Simulation summary

| compound | space group | theory | result |
|---|---|---|---|
| K₆O₂S | P3̄1m | DFT (LDA) | cell volume V 254.1 Å³; number of formula units Z 1; volume per atom 28.23 Å³ |
| SrLaBiTe | P4/mmm | r²SCAN+rVV10 | cell volume V (Z = 1) 146.4 Å³ |